Formula, Space group, Case, Method, Remark, Result
Cu3Sc, Pmmn, -, r2SCAN meta-GGA, -, CIE L* 76; CIELAB red-green coordinate a* 5; b* coordinate in CIELAB colour space 2; chroma C* 5
MoO(HSO4)(SO4), P21/c, -, r²SCAN+U+rVV10, -, atomic volume 11.9 Å³ per atom
CaMg2N2O8, P-3, -, r2SCAN meta-GGA, without LO-TO splitting, highest Γ-point phonon frequency 1106 1/cm
Ti6SiC4, Cmcm, -, r2SCAN meta-GGA, -, ε_1 at 633 nm 9.5; imaginary part of the dielectric function at 633 nm 22
Bi3S8Tl4Tm, R-3m, -, r²SCAN+rVV10 shifted to the HSE06 gap, -, static refractive index n(0) 3.30; high-frequency dielectric constant ε_∞ 10.9; refractive index n (λ = 589 nm) 3.99; birefringence in the long-wavelength limit 0.063; birefringence at 589 nm 0.203; direct absorption edge (α = 1 μm⁻¹) 1.54 eV
LaSb5O12(10-14) covered by ScF3(110), -, -, r²SCAN+rVV10 with HSE06 band edges, -, hole barrier from ScF3 into LaSb5O12 -2.85 eV; electron barrier from LaSb5O12 into ScF3 1.24 eV
BaS6Sr5, C2/m, mobile electrons, r²SCAN + SOC, -, (S²σ/τ)_max at T = 300 K 10 ×10¹⁰ W/(m K² s); (S²σ/τ)_max at T = 600 K 28 ×10¹⁰ W/(m K² s); (S²σ/τ)_max at T = 900 K 48 ×10¹⁰ W/(m K² s)
Mn3NiO8, R-3m, -, r²SCAN+U, -, splitting between the top valence band and the next same-spin band 0.00 eV
molybdenite (moly disulfide), P63/mmc, interstitial H atom, HSE06 hybrid DFT, shallow levels aren't counted, highest stable charge state q_max 1 e; minimum stable charge -1 e
AuCd24Hg7Te32, P-42m, -, r²SCAN+rVV10, -, B_0 43 GPa
Al6GaSb7, I-4m2, -, r2SCAN meta-GGA, -, formation energy from the elements -0.26 eV per atom
Ba2Cu2S5Th(001), C2/m, "S-terminated, with Th beneath, from the bulk band edges", HSE06 hybrid DFT, -, VBM depth below vacuum 4.97 eV
GaHfV, I4/mmm, -, r2SCAN meta-GGA, -, Hf 5d projected DOS at the Fermi level (states/eV per Hf atom) 0.65; V 3d projected DOS at the Fermi level (states/eV per V atom) 0.41; Ga 4s projected DOS at the Fermi level (states/eV per Ga atom) 0.007; Ga 4p projected DOS at the Fermi level (states/eV per Ga atom) 0.13
O14Pb5Ti5, P1, -, r²SCAN+U, -, "Pugh's ratio B/G 1.80; longitudinal elastic wave velocity (v_l) 3.71 km s⁻¹; speed of sound (transverse waves) 2.10 km s⁻¹; mean sound velocity v_m 2.33 km s⁻¹; θ_Debye 288 K; κ_ph,min 0.76 W/(m·K)"
AsCdPSn, Cc, p-type carriers, HSE06 + SOC, -, "(PF/τ)_max (300 K, abs(S) ≥ 100 μV/K) 7.6 ×10¹⁰ W/(m K² s); (PF/τ)_max (600 K, abs(S) ≥ 100 μV/K) 29 ×10¹⁰ W/(m K² s)"
NiVSb2, P63/mmc, -, PBEsol+DMFT, -, largest screened d-shell local moment in the paramagnetic phase 0.635 μB; largest instantaneous d-shell magnetic moment 2.084 μB; mass enhancement m*/m 1.486
As2PRu3Sc3, P-62m, -, r2SCAN meta-GGA, "metallic, and in good metals electrons carry most of the heat", "Pugh's ratio B/G 1.73; longitudinal elastic wave velocity (v_l) 6.44 km s⁻¹; speed of sound (transverse waves) 3.68 km s⁻¹; mean sound velocity v_m 4.09 km s⁻¹; θ_Debye 486 K; κ_ph,min 1.2 W/(m·K)"
AgLaSrTe3, Cmcm, -, r²SCAN and r²SCAN+rVV10, -, high-frequency dielectric constant ε_∞ 7.68; ionic part of the relative permittivity 7.93; n 2.77; birefringence 0.092; below-bandgap Fresnel reflectance 0.221; electronic polarizability 32.3 Å³ per formula unit
Ir2Mg6Pd, P-3m1, "neutral vacant Pd site, Pd-rich growth conditions", r2SCAN meta-GGA, -, formation energy before geometry optimization 1.49 eV; change in total magnetic moment 0.0 μB
P4S13V2, P-1, -, r²SCAN+rVV10, -, E_above_hull 0.0 meV per atom; crystal binding energy relative to isolated atoms 3.89 eV per atom; density ρ 2.41 g/cm³
Na3CrBr6, P-31c, -, r2SCAN meta-GGA, -, density ρ 3.472 g/cm³; mean NN distance 2.652 Å; cell length a 7.210 Å; c-axis lattice parameter 12.76 Å; average distance from the Br site to its first coordination shell 2.535 Å
BaCuF6Ga, C2, p-type carriers, r²SCAN + SOC, "The holes are so heavy that they may hop rather than move in bands, which the calculation assumes", Seebeck coefficient at 300 K and a carrier concentration of 1e+18 cm⁻³ 783 μV K⁻¹; Seebeck coefficient at 300 K and a carrier concentration of 1e+19 cm⁻³ 585 μV K⁻¹; Seebeck coefficient at 300 K and a carrier concentration of 1e+20 cm⁻³ 386 μV K⁻¹; Seebeck coefficient at 300 K and a carrier concentration of 1e+21 cm⁻³ 186 μV K⁻¹
Bi2GaHf6, P-62m, -, r2SCAN meta-GGA, -, formation energy from the elements -0.33 eV per atom
AsSc6Se5, C2/m, -, r2SCAN meta-GGA, -, "r2SCAN logarithmically averaged phonon energy ħω_log 17.5 meV; λ_L (clean limit, r2SCAN) 63 nm; intrinsic coherence length ξ_0 from r²SCAN 1278 nm; twice the first moment of the Eliashberg function α²F(ω) in r2SCAN 155 meV²"
LaPdPt4, P-6m2, -, r2SCAN meta-GGA, -, ratio of absorption cross-section to particle volume for a small sphere suspended in water at wavelengths of 400 to 700 nm 14 μm²/μm³; ratio of absorption cross-section to particle volume for a small sphere suspended in water at wavelengths of 700 to 1350 nm 4.1 μm²/μm³
Ag4ScTi3, I4mm, -, MACE-MPA-0 (machine-learned potential), -, B_0 108 GPa
Co2In3, P-3m1, -, rMS-RPBEl, -, D(E) averaged from about 0.2 eV below to about 0.2 eV above E_F 0.564 states/eV per atom; spin polarization near the Fermi level -43.29 %; maximum local spin moment 1.104 μB
Ir2RhY3, P4/mmm, -, r2SCAN meta-GGA, -, Y 4d projected DOS at the Fermi level (states/eV per Y atom) 0.16; Rh 4d projected DOS at the Fermi level (states/eV per Rh atom) 0.28; Ir 5d projected DOS at the Fermi level (states/eV per Ir atom) 0.35
O24P6Ti3W, R3, "vacant O site, site 9b, x/a = 0.02, y/b = 0.82, z/c = 0.05", HSE06 hybrid DFT, further charges may be stable, (2+/+) thermodynamic transition level above the valence band edge 2.86 eV; (2+/+) thermodynamic transition level below the conduction band edge 1.07 eV; (+/0) thermodynamic transition level above the valence band edge 3.06 eV; donor ionization energy (+/0) 0.87 eV
Co2NiTa2V, C2/m, -, PET-OMat-S (machine-learned potential), -, minimum optical phonon frequency ω_min at the Γ point (imaginary modes negative) 98.69 1/cm
MnGeN2 (manganese germanium nitride), Pna21, -, r²SCAN and HSE06, signs depend on the cell's orientation, e15 -0.30 C m⁻²; e24 -0.16 C m⁻²; e31 -0.34 C m⁻²; e32 -0.48 C m⁻²; e33 0.60 C m⁻²
Tl3PS4, Pnma, -, vdW-DF3-opt2, -, formation energy from the elements -0.44 eV per atom